Compound & Space group & Functional & Unit-cell volume (Z = 2) [Å³] \\
\hline
tetragonal NiRhIr2 & I-4m2 & r2SCAN & 105.7 \\